Calculated properties

We ran OFR2 on MgTaIr2 [P4/mmm] and found that its unit cell volume is 61.67 Å³ and its number of atoms in the cell is 4. When Fe2GeO5 [Cmcm] is calculated with GGA-PBEsol, the unit cell volume is 345.9 Å³, the number of formula units Z is 4 and the volume per atom is 10.81 Å³. When dipotassium monosulfide (K2S) [Fm-3m] is calculated with r²SCAN, the unit cell volume (Z = 4) is 406.9 Å³. We ran PET-OMAD-S (machine-learned potential) on In6SeS3 [Pm] and found that its unit cell volume is 241.9 Å³ and its number of atoms in the cell is 10.